Calculated properties

Q: What does r²SCAN give for calcium peroxide (CaO$_{2}$) in I4/mmm?
A: The field gradient Vzz (Ca) is 1.23 ×10²¹ V/m², the field gradient's asymmetry (Ca) is 0.00, the quadrupole coupling size (Ca) is 1.22 MHz, the highest NQR line (Ca) is 0.261 MHz, the field gradient Vzz (O) is 30.0 ×10²¹ V/m² and the field gradient's asymmetry (O) is 0.00.

Q: What does r²SCAN give for a Co-on-Ir substitution (Co$_{\mathrm{Ir}}$) (site 2 of 2) in TaIr in Pmma (site fraction 1/12)?
A: The density of states within about 0.4 eV of the Fermi level is 0.754 states/eV per atom.

Q: What does r2SCAN, against HSE06's band edges give for H in an interstitial position (H$_{\mathrm{i}}$) in CuAlI$_{4}$ in P$\bar{4}$2c?
A: The defect's donor level, below the conduction-band bottom is 2.50 eV, the defect's deepest level, from the nearer band edge is 1.34 eV, the defect's acceptor level, above the valence-band top is 1.34 eV and the formation energy of interstitial H⁺ at the valence-band top is 0.93 eV.

Q: What does r2SCAN+rVV10 give for ZrO$_{2}$-Ta$_{2}$O$_{5}$ glass (molar ratio 95.3:4.7) (remark: a learned potential made the glass)?
A: The density is 5.858 g/cm³, the Young's modulus is 138.697 GPa, the mean coordination of the cations is 6.579, the mean bond length is 2.128 Å and the formation energy is -3.602 eV/atom.

Task: estimate the HSE result for the (102) Ba$_{2}$FeO$_{3}$F surface in P4/nmm (top layer a half-occupied layer of O, then Fe, a half-occupied layer of Ba, O, a half-occupied layer of O and F, from the bulk band edges).
Answer: surface ionization energy 4.46 eV

Q: What does r²SCAN give for Cr$_{2}$NiIr in P4/mmm?
A: The Neel temperature is 1550 K, the mean field temperature is 2160 K, the Curie Weiss temperature is -1860 K, the magnon bandwidth is 572 meV and the fastest magnon speed is 130 km/s.

Task: estimate the HSE06+D3(BJ) result for C$_{3}$H$_{9}$ISn in P2$_{1}$/m (pressure: 3 GPa).
Answer: volume 10.6 Å³/atom

Task: estimate the r2SCAN+rVV10 result for InSn$_{2}$Br$_{5}$ in I4/mcm.
Answer: distance to the next valence band 0.08 eV

Task: estimate the G0W0 from r2SCAN, with the vacuum from r2SCAN result for the (100) La$_{2}$Ta$_{2}$O$_{7}$Cl$_{2}$ surface in C2/m.
Answer: surface ionisation energy by G0W0 8.99 eV and surface electron affinity by G0W0 4.03 eV

Task: estimate the r²SCAN result for Pd3GaSb in P21/m.
Answer: resistivity times mean free path along worst axis 25.3 ×10⁻¹⁶ Ω m²

Task: estimate the HSE06 + spin-orbit coupling result for holes in BaCa2(AsO4)2 in R-3 (remark: The holes are so heavy that they may hop rather than move in bands, which the calculation assumes).
Answer: Seebeck coefficient at 900 K (doping 1e+18 per cm³) 900 μV/K, Seebeck coefficient at 900 K (doping 1e+19 per cm³) 702 μV/K, Seebeck coefficient at 900 K (doping 1e+20 per cm³) 503 μV/K and Seebeck coefficient at 900 K (doping 1e+21 per cm³) 305 μV/K

Task: estimate the r²SCAN result for Ca$_{8}$AgAl$_{2}$ in Immm (remark: metallic, and in good metals electrons carry most of the heat).
Answer: bulk over shear modulus 1.52, longitudinal sound speed 4.61 km/s, transverse sound speed 2.73 km/s, mean sound speed 3.02 km/s, Debye temperature 284 K and minimum lattice thermal conductivity 0.56 W/(m K)